DFT results

We ran DFT (r2SCAN) on La3Mg3Au2In (P-62m) and found that its density of states at the Fermi energy including spin-orbit interaction is 0.74 per eV per atom. We ran DFT (PBEsol) on Gd$_2$AgZn (P4/mmm) and found that its magnetic moment per atom is 3.66 μB per atom. When Sr$_{10}$Cu$_5$W$_4$MoO$_{30}$ (I4/m) is calculated with r2SCAN+U, the shortest Mo–O bond length is 1.91 Å, the shortest W–O bond length is 1.92 Å, the shortest Cu–O bond length is 1.97 Å and the shortest Sr–O bond length is 2.63 Å. We ran DFT (r2SCAN) on Sc$_3$Ag$_2$Al (P4/mmm) and found that its reflectivity at 450 nm is 45 %, its reflectivity at 550 nm is 51 %, its reflectivity at 633 nm is 56 % and its reflectivity at 650 nm is 56 %. When Sr3Pt2Sn3 (Cmcm) is calculated with DFT (r2SCAN), the shear modulus is 24.3 GPa, the tensile modulus is 63.4 GPa, the Poisson's ratio ν is 0.31, the density ρ is 7.67 g/cm³, the bulk modulus of elasticity is 53.2 GPa and the universal anisotropy index A^U is 0.28. When YbNi5 (P6/mmm) is calculated with DFT (r2SCAN), the bandwidth of hyperbolic dispersion is 0.00 eV and the interband ε$_2$ averaged over 800–2500 nm is 43. When orthorhombic EuI$_2$ (Pbca) is calculated with r2SCAN+rVV10, the specific heat c$_v$ at 298 K is 0.182 kJ/(kg K). When ScCu5Al2 (P4/mmm) is calculated with DFT (r2SCAN), the imaginary part of the interband dielectric function at 3 eV is 14 and the imaginary part of the interband dielectric function at 5 eV is 6.4.